Computed values

crystal & space group & method & result \\
\hline
HfCoNiPt & Pmmm & DFT-r2SCAN & saturation magnetization 0.18 T; spin polarization at the Fermi level -86 % \\
Gd$_{3}$Sb$_{5}$O$_{12}$ & I-43m, cubic & DFT-r2SCAN & saturation magnetization 0.25 T \\
Mn$_{3}$Br$_{7}$Cl & P3m1, trigonal & r2SCAN+U+rVV10 & saturation magnetization 0.52 T; spin polarization at the Fermi level 100 % \\
ZrCo$_{3}$ & R-3m, rhombohedral & DFT-r2SCAN & saturation magnetization 0.80 T; spin polarization at the Fermi level -46 % \\
Fr$_{5}$Ce$_{2}$F$_{12}$ & C2/m, monoclinic & r2SCAN+U & saturation magnetization 0.027 T; spin polarization at the Fermi level 100 % \\
AmZrF$_{6}$ & Cmme, orthorhombic & DFT-r2SCAN & saturation magnetization 0.73 T \\
Ni12PtGe3 & P4/mmm & DFT-r2SCAN & saturation magnetization 0.26 T; spin polarization at the Fermi level -67 % \\
Ca$_{5}$Cu & Pmma, orthorhombic & DFT-r2SCAN & saturation magnetization 0.040 T; spin polarization at the Fermi level 15 % \\
SrHfNi10 & Pmmm, no. 47 & DFT-r2SCAN & saturation magnetization 0.29 T; spin polarization at the Fermi level -56 % \\
Hf$_{3}$TaMn$_{3}$Fe$_{5}$ & P3m1, trigonal & DFT-r2SCAN & saturation magnetization 0.97 T; spin polarization at the Fermi level 24 % \\
CsTl2NpCl6 & P21/c & r2SCAN+U & saturation magnetization 0.13 T \\
La5Si2Bi2 & Cmce & r2SCAN+rVV10 & saturation magnetization 0.094 T; spin polarization at the Fermi level 8 % \\
Li4Mn3V(PO4)4 & Pm & r2SCAN+U & saturation magnetization 0.078 T \\
Nb$_{2}$Co$_{4}$P$_{3}$ & P-62m, hexagonal & DFT-r2SCAN & saturation magnetization 0.27 T; spin polarization at the Fermi level 96 % \\
Sr6P3O & Cmc21 & r2SCAN+rVV10 & saturation magnetization 0.030 T; spin polarization at the Fermi level 60 % \\
Ti$_{3}$PoCl$_{7}$ & P3m1, trigonal & r2SCAN+U+rVV10 & saturation magnetization 0.12 T \\
Cs2KFe(CN)6 & P21/c & DFT-r2SCAN & saturation magnetization 0.034 T \\
LiV4Ru5 & P4/mmm & DFT-r2SCAN & saturation magnetization 0.087 T; spin polarization at the Fermi level 34 % \\
Fe$_{2}$RhAu & I4/mmm, tetragonal & DFT-r2SCAN & saturation magnetization 1.49 T; spin polarization at the Fermi level -57 % \\
CsKMoF6 & P-31c & r2SCAN+U & saturation magnetization 0.11 T \\
Cu3Ni4NbO12 & Cm & r2SCAN+U & saturation magnetization 0.37 T; spin polarization at the Fermi level 100 % \\